cubic Na₃Sb in Fm3̄m; r2SCAN+SOC (remark: The undoped crystal's own electrons and holes change the coefficient by 10 μV/K or more up to 10¹⁸ per cm³ at 900 K, and the second set's often at heavier doping and lower temperature too. Those values hang on the gap, and on giving electrons and holes the same relaxation time. r2SCAN usually makes a gap too narrow. HSE06 gives these bands a gap of 0.96 eV); intrinsic Seebeck coefficient at 600 K -585 μV K⁻¹; intrinsic Seebeck coefficient at 900 K -408 μV K⁻¹
Be₂GeP₄Sn in I4̄; HSE06+SOC; intrinsic Seebeck coefficient at 900 K 104 μV K⁻¹